MnPtHfO$_{6}$ [P4$_{2}$nm] | r2SCAN+U | electron density of states mass: 1.2 m_e | effective density of conduction states at 300 K: 3.5e+19 per cm³ | distance to the next conduction band of its spin: 0.14 eV | hole mass: 3.4 m_e | hole density of states mass: 3.7 m_e | effective density of valence states at 300 K: 1.8e+20 per cm³
RbTlMgF$_{6}$ [Imma] | r2SCAN meta-GGA | electron density of states mass: 0.89 m_e | effective density of conduction states at 300 K: 2.1e+19 per cm³ | distance to the next conduction band: 1.53 eV | hole mass: 4.2 m_e | hole density of states mass: 7.8 m_e | effective density of valence states at 300 K: 5.4e+20 per cm³
Sr$_{6}$MgRu$_{2}$O$_{12}$ [C2/m] | r2SCAN meta-GGA | electron density of states mass: 8.5 m_e | effective density of conduction states at 300 K: 6.3e+20 per cm³ | distance to the next conduction band of its spin: 0.00 eV | hole mass: 3.9 m_e | hole density of states mass: 6.4 m_e | effective density of valence states at 300 K: 4.1e+20 per cm³
Na$_{2}$Zn$_{2}$O$_{3}$ [P4$_{3}$2$_{1}$2] | r2SCAN meta-GGA | electron density of states mass: 0.30 m_e | effective density of conduction states at 300 K: 4.1e+18 per cm³ | distance to the next conduction band: 2.33 eV | hole mass: 2.9 m_e | hole density of states mass: 4.6 m_e | effective density of valence states at 300 K: 2.5e+20 per cm³
Rb$_{2}$SnH$_{4}$ [P2$_{1}$/m] | r2SCAN meta-GGA | electron density of states mass: 1.4 m_e | effective density of conduction states at 300 K: 4.1e+19 per cm³ | distance to the next conduction band: 0.05 eV | hole mass: 1.5 m_e | hole density of states mass: 1.5 m_e | effective density of valence states at 300 K: 4.4e+19 per cm³
ordered Sr$_{0.5}$Ca$_{0.5}$CdO$_{2}$ [Cmmm] | r2SCAN meta-GGA | electron density of states mass: 0.19 m_e | effective density of conduction states at 300 K: 2.1e+18 per cm³ | distance to the next conduction band: 4.01 eV | hole mass: 0.95 m_e | hole density of states mass: 3.0 m_e | effective density of valence states at 300 K: 1.3e+20 per cm³
K$_{2}$BaThTe$_{4}$ [P2/m] | r2SCAN+rVV10 | electron density of states mass: 0.94 m_e | effective density of conduction states at 300 K: 2.3e+19 per cm³ | distance to the next conduction band: 0.73 eV | hole mass: 0.82 m_e | hole density of states mass: 1.0 m_e | effective density of valence states at 300 K: 2.7e+19 per cm³
K$_{3}$TaPoSe$_{3}$ [R3m] | r2SCAN+rVV10 | electron density of states mass: 2.5 m_e | effective density of conduction states at 300 K: 1e+20 per cm³ | distance to the next conduction band: 0.00 eV | hole mass: 1.5 m_e | hole density of states mass: 3.1 m_e | effective density of valence states at 300 K: 1.3e+20 per cm³
Ba$_{2}$Eu(AsO$_{4}$)$_{2}$ [R$\bar{3}$m] | r2SCAN meta-GGA | electron density of states mass: 0.27 m_e | effective density of conduction states at 300 K: 3.4e+18 per cm³ | distance to the next conduction band of its spin: 0.84 eV | distance to the conduction bottom of the other spin: 0.12 eV | hole density of states mass: 36 m_e | effective density of valence states at 300 K: 5.4e+21 per cm³
cubic double perovskite Ba$_{2}$YBiO$_{6}$ | r2SCAN meta-GGA | electron density of states mass: 1.1 m_e | effective density of conduction states at 300 K: 2.8e+19 per cm³ | distance to the next conduction band: 2.33 eV | hole mass: 2.2 m_e | hole density of states mass: 7.2 m_e | effective density of valence states at 300 K: 4.9e+20 per cm³
Mg$_{3}$BiSb [P2$_{1}$/m] | r2SCAN+rVV10 | electron density of states mass: 0.50 m_e | effective density of conduction states at 300 K: 8.8e+18 per cm³ | distance to the next conduction band: 0.43 eV | hole mass: 0.40 m_e | hole density of states mass: 0.73 m_e | effective density of valence states at 300 K: 1.5e+19 per cm³
BaAgScSe$_{2}$S [Cmcm] | r2SCAN meta-GGA | electron density of states mass: 0.93 m_e | effective density of conduction states at 300 K: 2.3e+19 per cm³ | distance to the next conduction band: 0.13 eV | hole mass: 0.64 m_e | hole density of states mass: 0.70 m_e | effective density of valence states at 300 K: 1.5e+19 per cm³
Sr$_{2}$Ag$_{2}$F$_{7}$ [C2/m] | r2SCAN meta-GGA | electron density of states mass: 16 m_e | effective density of conduction states at 300 K: 1.6e+21 per cm³ | distance to the next conduction band of its spin: 2.61 eV | hole mass: 11 m_e | hole density of states mass: 11 m_e | effective density of valence states at 300 K: 8.9e+20 per cm³
FrB$_{3}$H$_{8}$ [Cmcm] | r2SCAN+rVV10 | electron density of states mass: 1.3 m_e | effective density of conduction states at 300 K: 3.7e+19 per cm³ | distance to the next conduction band: 0.14 eV | hole mass: 3.1 m_e | hole density of states mass: 10 m_e | effective density of valence states at 300 K: 8.5e+20 per cm³
Rb3YF6 [I4/mmm] | r2SCAN meta-GGA | electron density of states mass: 0.59 m_e | effective density of conduction states at 300 K: 1.1e+19 per cm³ | distance to the next conduction band: 2.41 eV | hole mass: 1.9 m_e | hole density of states mass: 19 m_e | effective density of valence states at 300 K: 2e+21 per cm³
YCuF$_{5}$ [C2/c] | r2SCAN meta-GGA | electron density of states mass: 26 m_e | effective density of conduction states at 300 K: 3.3e+21 per cm³ | distance to the next conduction band of its spin: 3.50 eV | hole mass: 9.2 m_e | hole density of states mass: 14 m_e | effective density of valence states at 300 K: 1.3e+21 per cm³
Na10Se4S [I4/m] | r2SCAN+rVV10 | electron density of states mass: 0.27 m_e | effective density of conduction states at 300 K: 3.5e+18 per cm³ | distance to the next conduction band: 1.84 eV | hole mass: 2.9 m_e | hole density of states mass: 10 m_e | effective density of valence states at 300 K: 8.2e+20 per cm³
Rb$_{3}$K$_{3}$Se$_{4}$S$_{2}$ [P$\bar{6}$2m] | r2SCAN+rVV10 | electron density of states mass: 0.79 m_e | effective density of conduction states at 300 K: 1.8e+19 per cm³ | distance to the next conduction band: 0.27 eV | hole mass: 2.2 m_e | hole density of states mass: 3.7 m_e | effective density of valence states at 300 K: 1.8e+20 per cm³
Ce3PN5 [I4/mcm] | r2SCAN meta-GGA | electron density of states mass: 14 m_e | effective density of conduction states at 300 K: 1.3e+21 per cm³ | distance to the next conduction band of its spin: 0.00 eV | distance to the conduction bottom of the other spin: 0.40 eV | hole mass: 36 m_e | hole density of states mass: 14 m_e
Li$_{3}$SrCuN$_{2}$ [I4$_{1}$md] | r2SCAN meta-GGA | electron density of states mass: 1.3 m_e | effective density of conduction states at 300 K: 3.5e+19 per cm³ | distance to the next conduction band: 0.00 eV | hole mass: 1.7 m_e | hole density of states mass: 4.8 m_e | effective density of valence states at 300 K: 2.6e+20 per cm³
KNOF$_{2}$ [Pnma] | r2SCAN meta-GGA | electron density of states mass: 7.4 m_e | effective density of conduction states at 300 K: 5e+20 per cm³ | distance to the next conduction band: 0.00 eV | hole mass: 21 m_e | hole density of states mass: 34 m_e | effective density of valence states at 300 K: 4.9e+21 per cm³
BiGaTeO$_{6}$ [P312] | r2SCAN meta-GGA | electron density of states mass: 0.54 m_e | effective density of conduction states at 300 K: 1e+19 per cm³ | distance to the next conduction band: 1.73 eV | hole mass: 0.67 m_e | hole density of states mass: 1.0 m_e | effective density of valence states at 300 K: 2.7e+19 per cm³
MgTi$_{2}$Si$_{4}$O$_{12}$ [P1] | r2SCAN+U | electron density of states mass: 12 m_e | effective density of conduction states at 300 K: 1e+21 per cm³ | distance to the next conduction band of its spin: 0.11 eV | hole density of states mass: 20 m_e | effective density of valence states at 300 K: 2.2e+21 per cm³ | distance to the next valence band of its spin: 0.44 eV
K$_{2}$MnP$_{2}$S$_{6}$ [P2$_{1}$/c] | r2SCAN+rVV10 | electron density of states mass: 5.9 m_e | effective density of conduction states at 300 K: 3.6e+20 per cm³ | distance to the next conduction band of its spin: 0.00 eV | hole mass: 4.4 m_e | hole density of states mass: 3.9 m_e | effective density of valence states at 300 K: 1.9e+20 per cm³
Sr$_{2}$CuCrO$_{3}$S [P4/nmm] | r2SCAN meta-GGA | electron density of states mass: 4.4 m_e | effective density of conduction states at 300 K: 2.3e+20 per cm³ | distance to the next conduction band of its spin: 0.00 eV | hole mass: 3.9 m_e | hole density of states mass: 6.1 m_e | effective density of valence states at 300 K: 3.8e+20 per cm³
Li6NBr3 [Ibca] | r2SCAN meta-GGA | electron density of states mass: 0.40 m_e | effective density of conduction states at 300 K: 6.3e+18 per cm³ | distance to the next conduction band: 0.19 eV | hole mass: 23 m_e | hole density of states mass: 15 m_e | effective density of valence states at 300 K: 1.4e+21 per cm³
Y2Co2O7 [R-3] | r2SCAN+U | electron density of states mass: 0.76 m_e | effective density of conduction states at 300 K: 1.7e+19 per cm³ | distance to the next conduction band of its spin: 0.17 eV | distance to the conduction bottom of the other spin: 0.03 eV | hole mass: 4.4 m_e | hole density of states mass: 4.7 m_e
Hf2N2S [P-3m1] | r2SCAN meta-GGA | electron density of states mass: 0.74 m_e | effective density of conduction states at 300 K: 1.6e+19 per cm³ | distance to the next conduction band: 2.06 eV | hole mass: 0.48 m_e | hole density of states mass: 0.47 m_e | effective density of valence states at 300 K: 8.1e+18 per cm³
C$_{14}$H$_{11}$CrNO$_{2}$ [P$\bar{1}$] | r2SCAN+rVV10 | electron density of states mass: 9.3 m_e | effective density of conduction states at 300 K: 7.1e+20 per cm³ | distance to the next conduction band: 0.02 eV | hole mass: 29 m_e | hole density of states mass: 16 m_e | effective density of valence states at 300 K: 1.6e+21 per cm³
Sr2ScTaO6 [C2/m] | r2SCAN meta-GGA | electron density of states mass: 1.1 m_e | effective density of conduction states at 300 K: 2.8e+19 per cm³ | distance to the next conduction band: 0.06 eV | hole mass: 2.3 m_e | hole density of states mass: 5.3 m_e | effective density of valence states at 300 K: 3.1e+20 per cm³
BaNiTeO6 [P312] | r2SCAN+U | electron density of states mass: 3.3 m_e | effective density of conduction states at 300 K: 1.5e+20 per cm³ | distance to the next conduction band: 0.47 eV | hole mass: 7.1 m_e | hole density of states mass: 8.2 m_e | effective density of valence states at 300 K: 5.9e+20 per cm³
Cs2SmYS4 [P2/m] | r2SCAN+rVV10 | electron density of states mass: 1.1 m_e | effective density of conduction states at 300 K: 2.8e+19 per cm³ | distance to the next conduction band: 0.01 eV | hole mass: 0.99 m_e | hole density of states mass: 1.9 m_e | effective density of valence states at 300 K: 6.7e+19 per cm³